Computed values

Formula	Symmetry	System	Method	Remark	Result
cubic RbEuIrH6	F-43m, #216	-	DFT (r2SCAN)	-	average atomic basin volume of rubidium from Bader analysis 23.2 Å^3; average atomic basin volume of europium from Bader analysis 22.5 Å^3; average atomic basin volume of iridium from Bader analysis 19.1 Å^3; average atomic basin volume of hydrogen from Bader analysis 9.5 Å^3
rhombohedral Mg12Zn6Ga	R-3, #148	-	DFT (r2SCAN)	-	partial DOS of Zn 3d states at EF per eV and Zn atom 0.006; partial DOS of Ga 4s states at EF per eV and Ga atom 0.050; partial DOS of Ga 4p states at EF per eV and Ga atom 0.53
CaTeSe2	P4/mmm	-	r2SCAN+rVV10	-	partial DOS of Ca 3d states at EF per eV and Ca atom 0.015; partial DOS of Te 5s states at EF per eV and Te atom 0.027; partial DOS of Te 5p states at EF per eV and Te atom 0.58; partial DOS of Se 4p states at EF per eV and Se atom 0.20
tetragonal K2PdBr5	I4mm, #107	-	r2SCAN+rVV10	-	nearest-neighbour Pd–Br distance 2.47 Å; nearest-neighbour K–Br distance 3.48 Å
orthorhombic MgCuIn2	Cmcm, #63	-	r2SCAN+rVV10	-	atomic volume 20 A^3/atom
YAgOS	R-3m	-	hybrid DFT (HSE06)	without LO-TO splitting	maximum zone-center phonon frequency (no LO-TO splitting) 498 cm^-1
hexagonal Zr6IrP2	P-62m, #189	-	DFT (r2SCAN)	-	electric field gradient (EFG) Vzz at phosphorus nuclei -0.06 ×10²¹ V/m²; η of the EFG at P 0.00
tetragonal LaNiIrAs2	P4/nmm, #129	-	DFT (r2SCAN)	-	nearest-neighbour Ir–As distance 2.45 Å; nearest-neighbour Ni–As distance 2.46 Å; nearest-neighbour La–Ni distance 3.20 Å
Ti2V2Co	I4/mmm	-	r2SCAN + spin-orbit coupling	-	orbital moment of Ti for c-axis magnetisation -0.006 Bohr magnetons; orbital moment of Co for c-axis magnetisation 0.038 Bohr magnetons; titanium orbital moment m_orb for S ∥ a -0.006 Bohr magnetons
ZrO2	Pca21	Be on Zr's site, in the growth that favours it most	r2SCAN with HSE06 band edges	further charges may be stable	formation energy in the 0 charge state with the Fermi level at the valence band maximum 4.10 eV; formation energy in the -1 charge state with the Fermi level at the valence band maximum 6.04 eV; formation energy in the -2 charge state with the Fermi level at the valence band maximum 7.11 eV
PtO	P42/mmc	start: HSE06	G0W0 from HSE06 with spin-orbit coupling	-	energy margin of the topological classification (G0W0) 1.24 eV; E_inv (G0W0, negative for inverted bands) 1.24 eV
Sr3VO6	Cmc21	(110) surface, ending in O over Sr and O, from the bulk band edges	hybrid DFT (HSE06)	-	valence band maximum below the vacuum level 5.2 eV
amorphous Si51Al49 oxynitride with 31% N	-	-	r2SCAN+rVV10	a learned potential made the glass	Cahill-Watson-Pohl minimum thermal conductivity at T = 300 K 1.4 W/m-K; Cahill-Pohl lower limit to the thermal conductivity at high T 1.9 W/m-K; longitudinal acoustic (LA) sound velocity vLA 8.03 km s⁻¹; S-wave velocity 4.64 km s⁻¹
Ni2CuSn	Fm-3m	-	DFT (r2SCAN)	has imaginary modes; without LO-TO splitting	maximum zone-center phonon frequency (no LO-TO splitting) 228 cm^-1
tetragonal Co2VSi	P4/mmm, #123	-	DFT (r2SCAN)	-	modulus of the vanadium nuclear quadrupole coupling e²Qq/h 2.80 MHz; frequency of the uppermost V NQR line 0.599 MHz; electric field gradient (EFG) Vzz at silicon nuclei -1.55 ×10²¹ V/m²; η of the EFG at Si 0.00
tetragonal NdFeSi3	I4mm, #107	-	DFT (r2SCAN)	-	crystallographic density Dx 5.75 g/cm3; signed distance to the hull of all other phases (positive above) 60 meV/atom; density of states at the Fermi level 0.38 per eV per atom